tetragonal Na₂NiSnTe₄ (space group I4̄, tetragonal) by GAM (remark: doubtful: it relaxed to a cell whose proportions differ from the given one's by over 8%) → unit cell volume (Z = 2) 559.8 Å³